Computed values

## rock-salt GeSe, conduction electrons
HSE06+SOC results
maximum PF/τ at 300 K: 24 ×10¹⁰ W/(m K² s)
maximum PF/τ at 600 K: 100 ×10¹⁰ W/(m K² s)
maximum PF/τ at 900 K: 230 ×10¹⁰ W/(m K² s)

## La2Y5 (C2/c)
r²SCAN results
formation energy per atom: 0.02 eV atom⁻¹

## NiRh3 (I4/mmm)
r²SCAN results
theoretical Eg: 0.00 eV

## AgCu3Ni4O12 (Im-3)
r²SCAN+U results
position of the reflectivity dip: 480 nm
reflectance R(λ_dip): 25 %